Calculated properties

r²SCAN gives Pb3PtNa2 [Cmcm] a density of 8.62 g/cm³, an E_coh per atom of 2.97 eV atom⁻¹ and a DOS at E_F of 0.43 per eV per atom. r²SCAN+D4 predicts that AcAsTe [Pnma] has a density of 7.68 g/cm³ and an E_compound − E_competing phases of -27 meV/atom. r²SCAN gives BeBO2F [Pna21] a density of 2.79 g/cm³, an E_compound − E_competing phases of 43 meV/atom and an E_coh per atom of 6.22 eV atom⁻¹. PBE predicts that Lu2Ni3Si5 [Ibam] has a density of 7.53 g/cm³, an E_compound − E_competing phases of -8 meV/atom, an E_coh per atom of 5.28 eV atom⁻¹ and a DOS at E_F of 0.26 per eV per atom. PBEsol predicts that ordered CdTe0.75S0.25 [Cm] has a density of 5.664 g/cm³, an average nearest-neighbor distance of 2.673 Å, an a-axis length of 16.55 Å, a lattice parameter b of 4.477 Å, a unit cell dimension c of 7.730 Å and a conventional unit-cell parameter β of 117.8 °. r²SCAN gives LiSr2Zn2Ga [P-6m2] a density of 4.07 g/cm³, an E_compound − E_competing phases of 74 meV/atom, an E_coh per atom of 2.06 eV atom⁻¹ and a DOS at E_F of 0.77 per eV per atom. rev-vdW-DF2 gives vacancy-ordered double perovskite SnK2Br6 [Fm-3m] a density of 3.83 g/cm³ and an E_compound − E_competing phases of 18 meV/atom. In experiments on SnK2Br6 (phase not stated), the density is 3.783 g/cm³. r²SCAN gives FeLi4N2 [Immm] a density of 2.09 g/cm³ and an E_coh per atom of 3.29 eV atom⁻¹.